Computed values

We ran PBEsol on K2LaBiSe4 in #10 and found that its elastic-constant Debye temperature TD is 211.1 K.

When FePt2Co in Pmmm is calculated with PBEsol+SOC, the net magnetic moment μ is 1.36 Bohr magnetons per atom.

We ran r2SCAN+U on NaCo2F5 in #63 and found that its heat of formation is -2.48 eV atom⁻¹.

We ran r2SCAN+rVV10 on La2InBi in #63 and found that its volume per atom is 35.0 Å3/atom.

When ScMoGe in #189 is calculated with r²SCAN, the theoretical energy band gap is 0.00 eV.

We ran r2SCAN+SOC on Ba3Ir(CN)3 in #176 (remark: The undoped crystal's own electrons and holes change the coefficient by 10 μV/K or more up to 10¹⁸ per cm³ at 600 K and up to 10¹⁹ at 900 K, and the second set's often at heavier doping and lower temperature too. Those values, of which some even have their sign reversed, hang on the gap, and on giving electrons and holes the same relaxation time. r2SCAN usually makes a gap too narrow. HSE06 gives these bands a gap of 1.15 eV) and found that its undoped conductivity σ along lattice vector a divided by scattering time τ at 600 K is 0.012 ×10¹⁸ per Ω m s, its undoped conductivity σ along lattice vector a divided by scattering time τ at 900 K is 0.19 ×10¹⁸ per Ω m s, its conductivity-to-relaxation-time ratio (undoped, c direction, 600 K) is 0.010 ×10¹⁸ per Ω m s and its conductivity-to-relaxation-time ratio (undoped, c direction, 900 K) is 0.16 ×10¹⁸ per Ω m s.

When F substituting for S (F_{S}) in P2N6H10S in #14 (host decomposition products as atomic reservoirs) is calculated with r2SCAN+rVV10 with HSE06 band edges, the defect formation energy with EF halfway between the VBM and CBM is 1.63 eV.

We ran r2SCAN+rVV10 on Cs3Y3USe8 in #166 and found that its Cs 5p electron count per atom (filled states) is 6.0, its occupied Cs 5p band center relative to the valence band maximum is -9.09 eV, its Y 4d electron count per atom (filled states) is 1.7, its U 6d electron count per atom (filled states) is 2.3, its U 5f electron count per atom (filled states) is 2.8 and its occupied U 5f band center relative to the valence band maximum is -0.84 eV.

We ran r2SCAN+rVV10 with HSE06 band edges on the H interstitial (H_{i}) in Cs2RbGe2Br7 in #12 (at the allowed chemical potentials that minimize its formation energy) and found that its formation energy in the +1 charge state with the Fermi level at the valence band maximum is 1.27 eV, its formation energy in the 0 charge state with the Fermi level at the valence band maximum is 1.68 eV and its formation energy in the -1 charge state with the Fermi level at the valence band maximum is 2.15 eV.

When Rb2ThI4Br2 in #12 is calculated with r2SCAN+rVV10, the magnitude of e²qQ/h at the Th site is 1189 MHz, the Th NQR frequency ν_NQR (highest line) is 352 MHz, the electric field gradient (EFG) Vzz at iodine nuclei is -5.83 ×10²¹ V/m², the I-site field-gradient asymmetry parameter is 0.99, the magnitude of e²qQ/h at the I site is 96.9 MHz and the I NQR frequency ν_NQR (highest line) is 25.7 MHz.

We ran r²SCAN on Sr6HfO8 in #225 and found that its energy of the self-trapped hole level above the valence band maximum is 1.70 eV and its stabilisation energy of the self-trapped hole relative to the delocalised hole is 0.623 eV.

We ran r²SCAN on YRhBi in #216 and found that its CIELAB lightness L* is 66, its CIELAB a* is 0.00, its yellowness (b*) is -5 and its chroma in the CIE L*a*b* colour space is 5.

We ran r2SCAN+U on BaFe4Sb2O12 in #87 (remark: elastically unstable) and found that its elastic tensor component C11 is 161 GPa, its elastic tensor component C12 is 133 GPa, its elastic tensor component C13 is 91.8 GPa, its elastic tensor component C33 is 311 GPa, its elastic tensor component C44 is 66.5 GPa and its elastic tensor component C66 is 47.0 GPa.

When La7Sc in #225 is calculated with r²SCAN, the average La Bader charge is 0.03 e and the average Sc Bader charge is -0.20 e.

We ran r²SCAN on Co3Ni2Rh2 in #12 and found that its mean Bader basin volume V_Bader of Co is 10.7 Å³, its mean Bader basin volume V_Bader of Ni is 10.8 Å³ and its mean Bader basin volume V_Bader of Rh is 14.3 Å³.

We ran r²SCAN on La6Ni6P16S in #217 and found that its net magnetic moment μ is 0.00 Bohr magnetons per atom.

We ran r²SCAN on Hf5Ga2Bi in #140 and found that its Hf 5d electron count per atom (filled states) is 3.1, its occupied Hf 5d band centre relative to EF is -1.68 eV, its Ga 4s electron count per atom (filled states) is 1.1, its occupied Ga 4s band centre relative to EF is -6.73 eV, its Ga 4p electron count per atom (filled states) is 2.5 and its occupied Ga 4p band centre relative to EF is -2.44 eV.

When CaSiAs2 in #15 is calculated with r²SCAN, the theoretical Eg^dir is 1.25 eV.

When CsAgGeF6 in #216 is calculated with HSE06, the heat of formation is -2.41 eV atom⁻¹.

When hexagonal ErSi2 is calculated with r²SCAN, the orbital-resolved DOS at EF for Er 5d (eV⁻¹ per Er atom) is 0.62 and the orbital-resolved DOS at EF for Si 3p (eV⁻¹ per Si atom) is 0.36.

We ran r2SCAN+rVV10 on ZrTe3 in P21/m (at 300 K) and found that its phonon frequency below which 50% of the heat is carried is 43 cm⁻¹ and its phonon frequency below which 90% of the heat is carried is 88 cm⁻¹.

We ran r2SCAN with HSE06 band edges on a missing Zn atom (V_{Zn}) in ZnBeGe2N4 in #82 and found that its double acceptor level (-1/-2) above Ev is 1.76 eV and its double acceptor level (-1/-2) below Ec is 2.07 eV.

When TiAuAl in #187 is calculated with PBEsol, the near-Fermi-level density of states (DOS, window half-width ≈ 0.2 eV) is 0.810 states/eV per atom, the average electron speed at the Fermi level is 2.991 10⁵ m/s, the polycrystalline shear modulus in the Voigt-Reuss-Hill approximation is 66.68 GPa, the Hill-averaged Young's modulus is 172.9 GPa, the c11 is 261.2 GPa and the c12 is 126.8 GPa.

We ran r2SCAN+U on NiInTeO6 in P42nm (at 300 K) and found that its κL,a is 8.6 W/(m·K), its phonon thermal conductivity along b is 8.6 W/(m·K) and its lattice thermal conductivity along [001] is 8.1 W/(m·K).